Computed values

hexagonal Nb-Ru-Mo compound NbRu4Mo (P-6m2), using the NbW4Mo cell parameters | DFT (r2SCAN) | direction-averaged Drude plasma frequency 4.102 eV | Drude ħω_p (ab-plane component) 3.572 eV | unscreened plasma frequency along c 4.996 eV | (ρλ)_avg over directions 15.44 10⁻¹⁶ Ω m² | basal-plane ρλ 18.64 10⁻¹⁶ Ω m² | product of resistivity and electron mean free path along the c direction 11.50 10⁻¹⁶ Ω m²
hexagonal Ba-Al-Sn compound BaAl2Sn3 (P6/mmm), using the BaGa2Sn3 cell parameters | DFT (r2SCAN) | direction-averaged Drude plasma frequency 6.660 eV | Drude ħω_p (ab-plane component) 5.460 eV | unscreened plasma frequency along c 8.569 eV | (ρλ)_avg over directions 12.42 10⁻¹⁶ Ω m² | basal-plane ρλ 17.90 10⁻¹⁶ Ω m² | product of resistivity and electron mean free path along the c direction 7.703 10⁻¹⁶ Ω m²